Computed values

Within r2SCAN, intermetallic Pd3InAl (P2_1/m, monoclinic) is found to have a Fermi-level DOS projected onto Pd 4d orbitals (per eV per Pd atom) of 0.17, a Fermi-level DOS projected onto In 5s orbitals (per eV per In atom) of 0.088, a Fermi-level DOS projected onto In 5p orbitals (per eV per In atom) of 0.34 and a Fermi-level DOS projected onto Al 3p orbitals (per eV per Al atom) of 0.36.
Within r2SCAN, intermetallic Y3Rh2AuZn3 (P-62m, hexagonal) is found to have a Fermi-level DOS projected onto Y 4d orbitals (per eV per Y atom) of 0.67, a Fermi-level DOS projected onto Rh 4d orbitals (per eV per Rh atom) of 0.25, a Fermi-level DOS projected onto Au 5d orbitals (per eV per Au atom) of 0.047 and a Fermi-level DOS projected onto Zn 3d orbitals (per eV per Zn atom) of 0.005.
ThMgSi2 (thorium magnesium silicide) (I4_1/amd, tetragonal) was studied in r2SCAN, where its Fermi-level DOS projected onto Th 6d orbitals (per eV per Th atom) equals 0.58, its Fermi-level DOS projected onto Th 5f orbitals (per eV per Th atom) equals 0.63 and its Fermi-level DOS projected onto Si 3p orbitals (per eV per Si atom) equals 0.30.
Within r2SCAN, Ba5Eu (Cmmm) is found to have a Fermi-level DOS projected onto Ba 5d orbitals (per eV per Ba atom) of 0.65, a Fermi-level DOS projected onto Eu 5d orbitals (per eV per Eu atom) of 0.61 and a Fermi-level DOS projected onto Eu 4f orbitals (per eV per Eu atom) of 0.057.
Sr3PtGa3Ge2 (P-62m) was studied in r2SCAN, where its Fermi-level DOS projected onto Sr 4d orbitals (per eV per Sr atom) equals 0.26, its Fermi-level DOS projected onto Pt 5d orbitals (per eV per Pt atom) equals 0.16, its Fermi-level DOS projected onto Ga 4s orbitals (per eV per Ga atom) equals 0.052, its Fermi-level DOS projected onto Ga 4p orbitals (per eV per Ga atom) equals 0.36, its Fermi-level DOS projected onto Ge 4s orbitals (per eV per Ge atom) equals 0.007 and its Fermi-level DOS projected onto Ge 4p orbitals (per eV per Ge atom) equals 0.41.
Within r2SCAN, Ba2InSn8 (P-1) is found to have a Fermi-level DOS projected onto Ba 5d orbitals (per eV per Ba atom) of 0.29, a Fermi-level DOS projected onto In 5s orbitals (per eV per In atom) of 0.070, a Fermi-level DOS projected onto In 5p orbitals (per eV per In atom) of 0.14, a Fermi-level DOS projected onto Sn 5s orbitals (per eV per Sn atom) of 0.057 and a Fermi-level DOS projected onto Sn 5p orbitals (per eV per Sn atom) of 0.30.
Mn3Te4 (manganese telluride) (C2/m, monoclinic) was studied in r2SCAN, where its Fermi-level DOS projected onto Mn 3d orbitals (per eV per Mn atom) equals 0.15, its Fermi-level DOS projected onto Te 5s orbitals (per eV per Te atom) equals 0.005 and its Fermi-level DOS projected onto Te 5p orbitals (per eV per Te atom) equals 0.55.
Within r2SCAN+rVV10, Cs3GaTe4 (Imm2) is found to have a Fermi-level DOS projected onto Ga 4s orbitals (per eV per Ga atom) of 0.001, a Fermi-level DOS projected onto Ga 4p orbitals (per eV per Ga atom) of 0.007, a Fermi-level DOS projected onto Te 5s orbitals (per eV per Te atom) of 0.014 and a Fermi-level DOS projected onto Te 5p orbitals (per eV per Te atom) of 0.77.
Within r2SCAN, Sc3ZrO (scandium zirconium oxide) (Cm, monoclinic) is found to have a Fermi-level DOS projected onto Sc 3d orbitals (per eV per Sc atom) of 0.55, a Fermi-level DOS projected onto Zr 4d orbitals (per eV per Zr atom) of 0.88 and a Fermi-level DOS projected onto O 2p orbitals (per eV per O atom) of 0.031.
intermetallic La2Pd5Ag (I4/mmm, tetragonal) was studied in r2SCAN, where its Fermi-level DOS projected onto La 5d orbitals (per eV per La atom) equals 0.20, its Fermi-level DOS projected onto La 4f orbitals (per eV per La atom) equals 0.026, its Fermi-level DOS projected onto Pd 4d orbitals (per eV per Pd atom) equals 0.026 and its Fermi-level DOS projected onto Ag 4d orbitals (per eV per Ag atom) equals 0.006.
Within r2SCAN, TbNi2Si2 (I4/mmm) is found to have a Fermi-level DOS projected onto Tb 5d orbitals (per eV per Tb atom) of 0.66, a Fermi-level DOS projected onto Ni 3d orbitals (per eV per Ni atom) of 0.73 and a Fermi-level DOS projected onto Si 3p orbitals (per eV per Si atom) of 0.32.
Within r2SCAN, intermetallic MnRuIr2 (P4/mmm, tetragonal) is found to have a Fermi-level DOS projected onto Mn 3d orbitals (per eV per Mn atom) of 0.54, a Fermi-level DOS projected onto Ru 4d orbitals (per eV per Ru atom) of 0.89 and a Fermi-level DOS projected onto Ir 5d orbitals (per eV per Ir atom) of 0.78.
LaMg3Zn2 (C2/m) was studied in r2SCAN, where its Fermi-level DOS projected onto La 5d orbitals (per eV per La atom) equals 1.77, its Fermi-level DOS projected onto La 4f orbitals (per eV per La atom) equals 0.10 and its Fermi-level DOS projected onto Zn 3d orbitals (per eV per Zn atom) equals 0.009.
MnPd5P (manganese palladium phosphide) (P4/mmm, tetragonal) was studied in r2SCAN, where its Fermi-level DOS projected onto Mn 3d orbitals (per eV per Mn atom) equals 0.13, its Fermi-level DOS projected onto Pd 4d orbitals (per eV per Pd atom) equals 0.15 and its Fermi-level DOS projected onto P 3p orbitals (per eV per P atom) equals 0.30.
Within r2SCAN, intermetallic Ca5Pb3 (P6_3/mcm, hexagonal) is found to have a Fermi-level DOS projected onto Ca 3d orbitals (per eV per Ca atom) of 0.49, a Fermi-level DOS projected onto Pb 6s orbitals (per eV per Pb atom) of 0.011 and a Fermi-level DOS projected onto Pb 6p orbitals (per eV per Pb atom) of 1.02.
intermetallic Cr4PtGa17 (F-43m, cubic) was studied in r2SCAN, where its Fermi-level DOS projected onto Cr 3d orbitals (per eV per Cr atom) equals 1.16, its Fermi-level DOS projected onto Pt 5d orbitals (per eV per Pt atom) equals 0.084, its Fermi-level DOS projected onto Ga 4s orbitals (per eV per Ga atom) equals 0.025 and its Fermi-level DOS projected onto Ga 4p orbitals (per eV per Ga atom) equals 0.16.
Within r2SCAN, La3Cu2Zn (Cmmm) is found to have a Fermi-level DOS projected onto La 5d orbitals (per eV per La atom) of 1.07, a Fermi-level DOS projected onto La 4f orbitals (per eV per La atom) of 0.11, a Fermi-level DOS projected onto Cu 3d orbitals (per eV per Cu atom) of 0.13 and a Fermi-level DOS projected onto Zn 3d orbitals (per eV per Zn atom) of 0.020.
Within r2SCAN, DyNiGe2 (dysprosium nickel germanide) (Cmcm, orthorhombic) is found to have a Fermi-level DOS projected onto Dy 5d orbitals (per eV per Dy atom) of 0.45, a Fermi-level DOS projected onto Ni 3d orbitals (per eV per Ni atom) of 0.45, a Fermi-level DOS projected onto Ge 4s orbitals (per eV per Ge atom) of 0.055 and a Fermi-level DOS projected onto Ge 4p orbitals (per eV per Ge atom) of 0.22.
Within r2SCAN, intermetallic V12Cr (R-3m, rhombohedral) is found to have a Fermi-level DOS projected onto V 3d orbitals (per eV per V atom) of 0.62 and a Fermi-level DOS projected onto Cr 3d orbitals (per eV per Cr atom) of 0.32.
WMnAs2 (Pmn21) was studied in r2SCAN, where its Fermi-level DOS projected onto W 5d orbitals (per eV per W atom) equals 0.55, its Fermi-level DOS projected onto Mn 3d orbitals (per eV per Mn atom) equals 0.26, its Fermi-level DOS projected onto As 4s orbitals (per eV per As atom) equals 0.015 and its Fermi-level DOS projected onto As 4p orbitals (per eV per As atom) equals 0.10.
Within r2SCAN, intermetallic Sr3In8Al3 (Immm, orthorhombic) is found to have a Fermi-level DOS projected onto Sr 4d orbitals (per eV per Sr atom) of 0.35, a Fermi-level DOS projected onto In 5s orbitals (per eV per In atom) of 0.079, a Fermi-level DOS projected onto In 5p orbitals (per eV per In atom) of 0.27 and a Fermi-level DOS projected onto Al 3p orbitals (per eV per Al atom) of 0.25.
Within r2SCAN, Pd5Se8Te (Cm, monoclinic) is found to have a Fermi-level DOS projected onto Pd 4d orbitals (per eV per Pd atom) of 0.39, a Fermi-level DOS projected onto Te 5s orbitals (per eV per Te atom) of 0.008, a Fermi-level DOS projected onto Te 5p orbitals (per eV per Te atom) of 0.46 and a Fermi-level DOS projected onto Se 4p orbitals (per eV per Se atom) of 0.47.
Within r2SCAN, Au5In3 (Cmmm) is found to have a Fermi-level DOS projected onto Au 5d orbitals (per eV per Au atom) of 0.098, a Fermi-level DOS projected onto In 5s orbitals (per eV per In atom) of 0.22 and a Fermi-level DOS projected onto In 5p orbitals (per eV per In atom) of 0.26.
Within r2SCAN, intermetallic Ca2Mg3Ag (P6_3/mmc, hexagonal) is found to have a Fermi-level DOS projected onto Ca 3d orbitals (per eV per Ca atom) of 0.80 and a Fermi-level DOS projected onto Ag 4d orbitals (per eV per Ag atom) of 0.028.
Within r2SCAN, Rh8AuB5 (rhodium gold boride) (C2/m, monoclinic) is found to have a Fermi-level DOS projected onto Rh 4d orbitals (per eV per Rh atom) of 0.62, a Fermi-level DOS projected onto Au 5d orbitals (per eV per Au atom) of 0.15 and a Fermi-level DOS projected onto B 2p orbitals (per eV per B atom) of 0.10.
Within r2SCAN, Al3Cu2Hf2IrZr (Amm2, orthorhombic) is found to have a Fermi-level DOS projected onto Hf 5d orbitals (per eV per Hf atom) of 1.07, a Fermi-level DOS projected onto Zr 4d orbitals (per eV per Zr atom) of 1.08, a Fermi-level DOS projected onto Ir 5d orbitals (per eV per Ir atom) of 0.42, a Fermi-level DOS projected onto Cu 3d orbitals (per eV per Cu atom) of 0.19 and a Fermi-level DOS projected onto Al 3p orbitals (per eV per Al atom) of 0.42.
Within r2SCAN+rVV10, Ag3SnTe3 (silver tin telluride) (R-3, rhombohedral) is found to have a Fermi-level DOS projected onto Ag 4d orbitals (per eV per Ag atom) of 0.063, a Fermi-level DOS projected onto Sn 5s orbitals (per eV per Sn atom) of 0.22, a Fermi-level DOS projected onto Sn 5p orbitals (per eV per Sn atom) of 0.045, a Fermi-level DOS projected onto Te 5s orbitals (per eV per Te atom) of 0.004 and a Fermi-level DOS projected onto Te 5p orbitals (per eV per Te atom) of 0.39.
Within r2SCAN, intermetallic Y6RhPt5 (Immm, orthorhombic) is found to have a Fermi-level DOS projected onto Y 4d orbitals (per eV per Y atom) of 0.44, a Fermi-level DOS projected onto Rh 4d orbitals (per eV per Rh atom) of 0.37 and a Fermi-level DOS projected onto Pt 5d orbitals (per eV per Pt atom) of 0.18.
intermetallic BaSr2Al (P4/mmm, tetragonal) was studied in r2SCAN, where its Fermi-level DOS projected onto Ba 5d orbitals (per eV per Ba atom) equals 0.71, its Fermi-level DOS projected onto Sr 4d orbitals (per eV per Sr atom) equals 0.40 and its Fermi-level DOS projected onto Al 3p orbitals (per eV per Al atom) equals 0.61.
Within r2SCAN, intermetallic La4CoSn8 (Pmm2, orthorhombic) is found to have a Fermi-level DOS projected onto La 5d orbitals (per eV per La atom) of 0.46, a Fermi-level DOS projected onto La 4f orbitals (per eV per La atom) of 0.058, a Fermi-level DOS projected onto Co 3d orbitals (per eV per Co atom) of 0.66, a Fermi-level DOS projected onto Sn 5s orbitals (per eV per Sn atom) of 0.020 and a Fermi-level DOS projected onto Sn 5p orbitals (per eV per Sn atom) of 0.27.
intermetallic Hf4MnCu (P4/mmm, tetragonal) was studied in r2SCAN, where its Fermi-level DOS projected onto Hf 5d orbitals (per eV per Hf atom) equals 0.57, its Fermi-level DOS projected onto Mn 3d orbitals (per eV per Mn atom) equals 0.63 and its Fermi-level DOS projected onto Cu 3d orbitals (per eV per Cu atom) equals 0.070.
Within r2SCAN, HfFe3Ge2 (hafnium iron germanide) (P6_3/mmc, hexagonal) is found to have a Fermi-level DOS projected onto Hf 5d orbitals (per eV per Hf atom) of 0.55, a Fermi-level DOS projected onto Fe 3d orbitals (per eV per Fe atom) of 0.71, a Fermi-level DOS projected onto Ge 4s orbitals (per eV per Ge atom) of 0.027 and a Fermi-level DOS projected onto Ge 4p orbitals (per eV per Ge atom) of 0.20.